{"compound": "Cu₂FeAl₂", "space_group": "I4/mmm", "method": "MACE-MPA-0 (machine-learned potential)", "heat of formation [eV per atom]": -0.3}
{"compound": "SnZn₁₁Te₈Se₄", "space_group": "P1", "method": "r²SCAN+rVV10", "heat of formation [eV per atom]": -0.5}
{"compound": "Cd3ZnSe4", "space_group": "P-43m", "method": "r²SCAN+rVV10", "heat of formation [eV per atom]": -0.7}
{"compound": "δ-AlO₂H", "space_group": "Pmn2₁", "method": "r²SCAN+D4", "heat of formation [eV per atom]": -2.5, "expt.": "AlO2H (boehmite, Cmcm): formation enthalpy = -1000 kJ/mol (298 K)"}
{"compound": "CaSnO3", "space_group": "C2/c", "method": "r²SCAN", "heat of formation [eV per atom]": -2.5}
{"compound": "TaGaBr₆", "space_group": "C2/m", "method": "r²SCAN+rVV10", "heat of formation [eV per atom]": -0.9}
{"compound": "Mg3(BO3)2", "space_group": "Pnnm", "method": "r²SCAN", "heat of formation [eV per atom]": -2.9}
{"compound": "Ag₇Sc", "space_group": "Fm3̄m", "method": "r²SCAN", "heat of formation [eV per atom]": 0.0}
{"compound": "BiKPo₂", "space_group": "R3̄m", "method": "r²SCAN+rVV10", "heat of formation [eV per atom]": -0.6}
{"compound": "NiW₄", "space_group": "I4/m", "method": "r²SCAN", "remark": "doubtful: it includes the strain energy of another functional's geometry", "heat of formation [eV per atom]": 0.2}
{"compound": "ordered KNa₀.₅Li₀.₅ZnSe₂", "space_group": "C222", "method": "LDA", "heat of formation [eV per atom]": -1.0}
{"compound": "Al₅Ni₂Ba", "space_group": "Immm", "method": "r²SCAN", "heat of formation [eV per atom]": -0.5}
{"compound": "Sn₂Ga₃Fe₅", "space_group": "Cmcm", "method": "r²SCAN", "heat of formation [eV per atom]": 0.0}
{"compound": "NbSiC₂", "space_group": "P6₃mc", "method": "LDA", "remark": "doubtful: it includes the strain energy of another functional's geometry", "heat of formation [eV per atom]": 0.1}
{"compound": "Zn₃CaSr₂Ba₆", "space_group": "Cmm2", "method": "r²SCAN", "heat of formation [eV per atom]": -0.1}
{"compound": "RhPtMo₂", "space_group": "P4/mmm", "method": "r²SCAN", "heat of formation [eV per atom]": -0.3}